Simulation summary

formula; symmetry; method; remark; result
BaO₆ScSrTi; F4̄3m, #216; r²SCAN; -; "VRH Poisson's ratio 0.261; longitudinal sound velocity vl (polycrystalline) 7.251 km s⁻¹; polycrystalline shear wave velocity 4.123 km s⁻¹; Debye temperature derived from elastic moduli 576.8 K"
Ba2SrCa; Pmmm; GGA-PBEsol; -; "VRH Poisson's ratio 0.233; longitudinal sound velocity vl (polycrystalline) 2.551 km s⁻¹; polycrystalline shear wave velocity 1.505 km s⁻¹; Debye temperature derived from elastic moduli 133.8 K"
FeHf₅S₆; P3̄1m, #162; GGA-PBEsol; not the ground state; "VRH Poisson's ratio 0.263; longitudinal sound velocity vl (polycrystalline) 5.212 km s⁻¹; polycrystalline shear wave velocity 2.956 km s⁻¹; Debye temperature derived from elastic moduli 387.1 K"
Co₂GeIn; Fm3̄m, #225; r²SCAN; doubtful; VRH Poisson's ratio 0.461
BaSrScFeO6; F-43m; GGA-PBEsol; not the ground state; "VRH Poisson's ratio 0.257; longitudinal sound velocity vl (polycrystalline) 7.072 km s⁻¹; polycrystalline shear wave velocity 4.043 km s⁻¹; Debye temperature derived from elastic moduli 582.5 K"